DFT results

formula; space group; method; result
ReTeS; F-43m; r2SCAN+rVV10; "volume of the conventional unit cell 1023 Å³; number of formula units Z 16"
Mg2NiCu3; R-3m; r²SCAN; "volume of the conventional unit cell (hexagonal axes) 246.7 Å³; number of atoms in the cell 18"